1. C₅SiN₈ in R3̄m: PET-OMat-S (machine-learned potential) unit cell volume (hexagonal axes, Z = 3) 291.6 Å³
2. Re₃C in P6̄m2: HSE06 hybrid DFT conventional cell volume (4 atoms) 48.70 Å³
3. barium aluminate in C2: SevenNet-0+D3(BJ) (machine-learned potential) cell volume 422.2 Å³, number of atoms in the cell 28
4. Sc6TaO12 in R-3: r2SCAN meta-GGA cell volume (hexagonal axes, Z = 3) 656.5 Å³